DFT results

We ran optB86b-vdW on Be(NO3)2 (space group I-42d) and found that its volume of the unit cell is 751.3 Å³, its number of formula units Z is 4 and its volume per atom is 20.87 Å³.

When Bi3SbSe6 (space group Pm, monoclinic) is calculated with r²SCAN+D3(BJ), the volume of the unit cell is 286.1 Å³ and the number of formula units Z is 1.

We ran DFT-r2SCAN on HfNi4Pt (space group F-43m) and found that its volume of the unit cell (24 atoms) is 300.6 Å³.

We ran DFT-r2SCAN on Bi4O4TeS (space group Cmmm) and found that its volume of the unit cell (Z = 2) is 383.7 Å³.

We ran PET-OMat-S (machine-learned potential) on calcium hexafluorotitanate (space group R-3, rhombohedral) and found that its volume of the unit cell (hexagonal axes, Z = 3) is 432.9 Å³ and its volume per atom is 18.04 Å³.

We ran DFT-r2SCAN on MnRuAl3 (space group I4mm, tetragonal) and found that its volume of the unit cell is 137.9 Å³, its number of atoms in the cell is 10 and its volume per atom is 13.79 Å³.

When Zn2SnSiO6 (space group R3) is calculated with DFT-PBEsol, the volume of the unit cell (hexagonal axes) is 304.5 Å³ and the number of formula units Z is 3.

We ran DFT-r2SCAN on Nb5Ir4Au (space group P4/mmm, tetragonal) and found that its volume of the unit cell (10 atoms) is 161.5 Å³.

When lithium orthogermanate (space group Cmcm, orthorhombic) is calculated with DFT-HSE06, the volume of the unit cell is 342.4 Å³ and the number of atoms in the cell is 36.

When Al2W3O12 (space group Pbcn) is calculated with optB86b-vdW, the volume of the unit cell (68 atoms) is 1053 Å³.

When Ca2ScOsO6 (space group P21/c) is calculated with DFT-r2SCAN, the volume of the unit cell is 238.4 Å³, the number of atoms in the cell is 20 and the volume per atom is 11.92 Å³.

When InGa2Ge (space group R-3m, rhombohedral) is calculated with mBEEF, the volume of the unit cell (hexagonal axes) is 241.6 Å³, the number of formula units Z is 3 and the volume per atom is 20.14 Å³.

We ran PET-OMat-S (machine-learned potential) on PtBi4 (space group P4/nbm) and found that its volume of the unit cell is 286.1 Å³ and its number of formula units Z is 2.

When BaIn (space group P-1, triclinic) is calculated with SevenNet-0 (machine-learned potential), the volume of the unit cell is 317.0 Å³, the number of atoms in the cell is 8 and the volume per atom is 39.62 Å³.

We ran DFT-r2SCAN on Na8Si7O18 (space group R-3m, rhombohedral) and found that its volume of the unit cell (hexagonal axes) is 1102 Å³ and its number of formula units Z is 3.

When ZnSn3O4 (space group Pmm2, orthorhombic) is calculated with PBE+D3, the volume of the unit cell (Z = 1) is 144.8 Å³.

We ran LAK on TiTaCN (space group P4/mmm) and found that its volume of the unit cell (Z = 1) is 42.50 Å³.

We ran r²SCAN+rVV10 on ZnNi2Ga (space group P4/mmm) and found that its volume of the unit cell is 46.48 Å³, its number of formula units Z is 1 and its volume per atom is 11.62 Å³.

When CsRb3I2Br2 (space group I4/mmm, tetragonal) is calculated with SevenNet-0 (machine-learned potential), the volume of the unit cell is 805.6 Å³ and the number of formula units Z is 2.

When beta-mercury sulfide is calculated with DFT (LDA), the volume of the unit cell is 198.3 Å³ and the number of formula units Z is 4.

We ran r²SCAN+U+rVV10 on CrSn2O6 (space group P21212) and found that its volume of the unit cell is 797.0 Å³, its number of atoms in the cell is 72 and its volume per atom is 11.07 Å³.

When Na2UTaO6 (space group P4mm, tetragonal) is calculated with r²SCAN+U, the volume of the unit cell (10 atoms) is 141.2 Å³.

We ran r²SCAN+rVV10 on KCa8Mn15Sb16 (space group Cm, monoclinic) and found that its volume of the unit cell is 2128 Å³ and its number of atoms in the cell is 80.

We ran PET-OMAD-S (machine-learned potential) on rock-salt SiC (space group Fm-3m) and found that its volume of the unit cell (Z = 4) is 65.78 Å³.